First-principles data

hexagonal NiTe / r2SCAN (remark: doubtful) / near-Fermi-level density of states (DOS, window half-width ≈ 0.2 eV): 0.536 states/eV per atom
NiPt5Ga2 (space group I4/mmm) / r2SCAN / ΔE$_f$: -0.5 eV atom⁻¹
WRu$_2$Al (space group Fm$\bar{3}$m) / AM05 / near-Fermi-level density of states (DOS, window half-width ≈ 0.2 eV): 1.135 states/eV per atom / average v$_F$: 2.438 10⁵ m/s
ZnAl$_2$SiP$_4$ (space group Pc) / r2SCAN+rVV10 / lowest zone-centre optical mode frequency: 86 cm⁻¹ / frequency of the highest optical mode at the Γ point (LO–TO splitting included): 518 cm⁻¹
SrPd9Sb2P3 (space group P63/mmc) / r2SCAN / average volume per atom: 19 Å^3/atom
Li2Hg3S4 (space group P-1) / HSE06 / theoretical E$_g$^dir: 2.73 eV
TiWAl2 (space group P4/mmm) / PBEsol / ΔE$_f$: -0.1 eV atom⁻¹
Rh3TlSn2 (space group P6/mmm) / r2SCAN / magnetic moment per atom: 0.0 μB/atom
AlGe$_2$Se (space group P$\bar{3}$m1) / r2SCAN+rVV10 / average volume per atom: 24 Å^3/atom
AgBiOS (space group P4/nmm) / r2SCAN+rVV10 / incompressibility: 92 GPa
ordered Mg$_{0.25}$Cd$_{0.75}$Te (space group P$\bar{4}$3m) / r2SCAN / hole effective mass m$_h$* harmonically averaged over directions: 0.276 m₀ / alloy formation enthalpy from the F$\bar{4}$3m parent compounds CdTe and MgTe: 1.636 meV/atom
RaAl2Te4 (space group I422) / r2SCAN+rVV10 / volumetric mass density: 5.13 g/cc / formation energy with respect to competing phases: 7 meV/atom / cohesive energy (E$_{coh}$): 3.77 eV atom⁻¹